Q: What does r2SCAN+rVV10 give for KCuS (Pnma, No. 62)?
A: The conventional cell volume is 342.4 Å³ and the number of formula units Z is 4.

Task: estimate the SOGGA result for ScZrMo₄ (F4̄3m, No. 216).
Answer: conventional cell volume (Z = 4) 422.6 Å³ and volume per atom 17.61 Å³

Task: estimate the rev-vdW-DF2 result for Bi4S2TeSeCl4 (Cm).
Answer: conventional cell volume 714.3 Å³, number of atoms in the cell 24 and volume per atom 29.76 Å³

Q: What does r2SCAN give for Zn₂PI (I4̄2d, No. 122)?
A: The conventional cell volume (16 atoms) is 411.4 Å³.

Task: estimate the PET-OMat-S+D3(BJ) (machine-learned potential) result for InAlAsBi (Cm, No. 8).
Answer: conventional cell volume 242.3 Å³ and number of atoms in the cell 8

Task: estimate the PBEsol result for TiTaCo₂ (P4/mmm, No. 123).
Answer: conventional cell volume 52.15 Å³ and number of formula units Z 1

Task: estimate the PBE result for BaCaW₂O₈ (I4̄, No. 82).
Answer: conventional cell volume 371.4 Å³ and number of atoms in the cell 24

Q: What does r2SCAN give for Cs4SnGeI7Cl5 (P1)?
A: The conventional cell volume is 728.9 Å³ and the number of formula units Z is 1.

Task: estimate the PBEsol result for Ir4Zn5 (I4/mmm).
Answer: conventional cell volume (18 atoms) 244.7 Å³ and volume per atom 13.59 Å³

Task: estimate the PBE result for LaYSc₂O₆ (P4/mmm, No. 123).
Answer: conventional cell volume 132.0 Å³ and number of formula units Z 1

Q: What does r2SCAN+rVV10 give for EuBe8As2P4 (Immm)?
A: The conventional cell volume is 437.7 Å³ and the number of formula units Z is 2.

Task: estimate the r2SCAN result for YbMn₂AsN (Cmcm, No. 63).
Answer: conventional cell volume 306.0 Å³ and number of atoms in the cell 20

Task: estimate the r2SCAN+D3(BJ) result for Bi₂Te₃ (bismuth telluride) (R3m, No. 160).
Answer: conventional cell volume (hexagonal axes) 530.6 Å³, number of atoms in the cell 15 and volume per atom 35.38 Å³

Task: estimate the r2SCAN result for Na₂FeO₃ (C2/m, No. 12).
Answer: conventional cell volume 253.7 Å³ and number of atoms in the cell 24

Q: What does SevenNet-0 (machine-learned potential) give for RuPtO4 (Cmmm)?
A: The conventional cell volume (Z = 2) is 133.0 Å³ and the volume per atom is 11.08 Å³.

Q: What does r2SCAN give for Zr₃Ga (Pm3̄m, No. 221)?
A: The conventional cell volume (4 atoms) is 81.92 Å³.

Task: estimate the SevenNet-l3i5 (machine-learned potential) result for Mn2FeNi (P4mm).
Answer: conventional cell volume (Z = 1) 43.41 Å³

Q: What does PBEsol give for stannite copper cadmium tin selenide?
A: The conventional cell volume is 383.5 Å³ and the number of atoms in the cell is 16.

Task: estimate the HSE06 result for Ge3SnC4 (Pm).
Answer: conventional cell volume 112.0 Å³ and number of atoms in the cell 8

Q: What does r2SCAN give for Ti3N4 (C2/c)?
A: The conventional cell volume is 296.2 Å³ and the number of atoms in the cell is 28.

Q: What does PET-OMat-S (machine-learned potential) give for PdCo2RuGe2 (P-6m2)?
A: The conventional cell volume is 80.34 Å³ and the number of formula units Z is 1.

Q: What does PBEsol give for Sn₂Ge₃S₂Se₃ (R3m, No. 160) (remark: doubtful: it relaxed to a cell whose proportions differ from the given one's by over 8%)?
A: The conventional cell volume (hexagonal axes) is 675.9 Å³, the number of formula units Z is 3 and the volume per atom is 22.53 Å³.

Task: estimate the HSE06 result for Zr₆Ni₂ON (C2/m, No. 12).
Answer: conventional cell volume (20 atoms) 319.3 Å³ and volume per atom 15.96 Å³

Q: What does r2SCAN give for VWFe₂ (P4/mmm, No. 123)?
A: The conventional cell volume is 52.56 Å³ and the number of formula units Z is 1.